{"compound": "ThCl2", "space_group": "P-3m1", "method": "r2SCAN+rVV10", "heat of formation [eV per atom]": -2.12}
{"compound": "Na2Mg2TeO6", "space_group": "No. 20", "method": "r2SCAN meta-GGA", "heat of formation [eV per atom]": -2.11}
{"compound": "NaMg2CoH4", "space_group": "No. 121", "method": "GGA-PBE", "heat of formation [eV per atom]": -0.08}
{"compound": "BaCdCl4", "space_group": "No. 88", "method": "r2SCAN+D3", "heat of formation [eV per atom]": -2.19}
{"compound": "LaMg3P3", "space_group": "No. 194", "method": "r2SCAN meta-GGA", "heat of formation [eV per atom]": -1.09}
{"compound": "SrCuH", "space_group": "No. 63", "method": "r2SCAN meta-GGA", "heat of formation [eV per atom]": -0.23}
{"compound": "Y2O2Te", "space_group": "I4/mmm", "method": "r2SCAN meta-GGA", "heat of formation [eV per atom]": -3.25}
{"compound": "RaBaPt2", "space_group": "No. 38", "method": "r2SCAN meta-GGA", "heat of formation [eV per atom]": -0.78}
{"compound": "La3Ce4O10Te2", "space_group": "No. 107", "method": "GGA-PBE", "heat of formation [eV per atom]": -3.18}
{"compound": "TlPb2F5", "space_group": "I4/mcm", "method": "r2SCAN meta-GGA", "heat of formation [eV per atom]": -2.30}
{"compound": "phenakite-type Be2GeO4", "method": "r2SCAN+rVV10", "heat of formation [eV per atom]": -2.54}
{"compound": "cobalt iodide", "space_group": "No. 122", "measured": "CoI2 (P-3m1): formation enthalpy = -88.7 kJ/mol, or -0.306 eV/atom (298 K)", "method": "r2SCAN+rVV10", "heat of formation [eV per atom]": -0.26}
{"compound": "ErScSb", "space_group": "No. 129", "method": "GGA-PBE", "heat of formation [eV per atom]": -0.84}
{"compound": "KTi2(BO3)3", "space_group": "No. 176", "method": "r2SCANh", "heat of formation [eV per atom]": -2.83}
{"compound": "cubic antiperovskite Na3OI", "method": "r2SCAN meta-GGA", "remark": "doubtful: it includes the strain energy of another functional's geometry", "heat of formation [eV per atom]": -1.47}
{"compound": "Ca4Zr3Nb2F30", "space_group": "No. 12", "method": "PBE0", "heat of formation [eV per atom]": -3.81}